According to r2SCAN, BiZrK in P4/nmm has a theoretical density of 5.64 g/cm³, a formation energy with respect to competing phases of 85 meV/atom, an energy of cohesion of 3.34 eV per atom and a N(E_F) of 0.60 per eV per atom. At the r²SCAN + SOC level, holes in TaLa3O7 in P-1 (remark: The holes are so heavy that they may hop rather than move in bands, which the calculation assumes) shows a Seebeck coefficient S at T = 300 K and doping concentration 1e+18 cm⁻³ of 767 μV K⁻¹, a Seebeck coefficient S at T = 300 K and doping concentration 1e+19 cm⁻³ of 568 μV K⁻¹, a Seebeck coefficient S at T = 300 K and doping concentration 1e+20 cm⁻³ of 371 μV K⁻¹ and a Seebeck coefficient S at T = 300 K and doping concentration 1e+21 cm⁻³ of 180 μV K⁻¹.